Simulation summary

V2Mn (space group I4/mmm, tetragonal) by r²SCAN + spin-orbit coupling → m_L(V) with spins along the c direction -0.012 μB, orbital moment of V for a-axis magnetisation -0.012 μB
RaIrF6 (space group R-3, rhombohedral) by HSE06 → magnitude of the largest Ir magnetic moment within atomic spheres 0.54 μB